PBEsol+DMFT predicts that L12 TaCo<sub>3</sub> [Pm-3m, no. 221] (uniaxially strained by -1.5% along [111]) has an electronic heat capacity coefficient γ of 11.252 mJ/(mol K²). PBEsol+DMFT predicts that HfTiSi [P4/nmm, no. 129] has an electronic heat capacity coefficient γ of 7.425 mJ/(mol K²). PBEsol+DMFT predicts that TiAlIr<sub>2</sub>Co<sub>8</sub> [P-4m2, no. 115] has an electronic heat capacity coefficient γ of 191.6 mJ/(mol K²). PBEsol+DMFT gives Ca<sub>2</sub>MgRu<sub>2</sub> [Immm, no. 71] an electronic heat capacity coefficient γ of 4.600 mJ/(mol K²). PBEsol+DMFT gives Zr<sub>2</sub>NiSn [P2<sub>1</sub>/m, no. 11] an electronic heat capacity coefficient γ of 8.908 mJ/(mol K²). PBEsol+DMFT predicts that Sc<sub>2</sub>RuNi [Fm-3m, no. 225] has an electronic heat capacity coefficient γ of 5.120 mJ/(mol K²). PBEsol+DMFT gives NiPtTe<sub>10</sub> [C2/m, no. 12] (+2% (001) biaxial strain) an electronic heat capacity coefficient γ of 15.28 mJ/(mol K²). PBEsol+DMFT gives the (110) MgNbRuAl surface [F-43m, no. 216] (4.4 Å thick film) an electronic heat capacity coefficient γ of 14.276 mJ/(mol K²). PBEsol+DMFT gives Ta<sub>4</sub>Pt<sub>5</sub>Pd [P4/mmm, no. 123] (remark: doubtful: the k-mesh, or the interpolation on it, may be too coarse) an electronic heat capacity coefficient γ of 15.49 mJ/(mol K²). PBEsol+DMFT gives CaLaCo<sub>4</sub>Ge<sub>4</sub> [P4/mmm, no. 123] an electronic heat capacity coefficient γ of 20.37 mJ/(mol K²). PBEsol+DMFT gives W<sub>4</sub>Ru<sub>3</sub>Co [I4/mmm, no. 139] an electronic heat capacity coefficient γ of 20.432 mJ/(mol K²). PBEsol+DMFT predicts that Ir<sub>4</sub>CoAl<sub>5</sub> [P4/mmm, no. 123] (+1.2% (001) biaxial strain) has an electronic heat capacity coefficient γ of 7.81 mJ/(mol K²). PBEsol+DMFT predicts that AlNiO<sub>3</sub> [R3c, no. 161] (in the unit cell of TiNiO<sub>3</sub>) has an electronic heat capacity coefficient γ of 18.325 mJ/(mol K²). PBEsol+DMFT predicts that MnFe<sub>5</sub> [P1, no. 1] has an electronic heat capacity coefficient γ of 24.024 mJ/(mol K²). PBEsol+DMFT gives PtCo3Al [Imm2] (on the lattice of PtCu3Al) an electronic heat capacity coefficient γ of 82.70 mJ/(mol K²). PBEsol+DMFT gives ZrTaV<sub>4</sub> [F-43m, no. 216] ((1,1) superlattice) an electronic heat capacity coefficient γ of 36.240 mJ/(mol K²).